First-principles data

| Compound | Space group | Method | Calculated band gap with spin-orbit coupling [eV] |
|---|---|---|---|
| PtZnSn | F-43m, no. 216 | DFT-r2SCAN | 0.00 |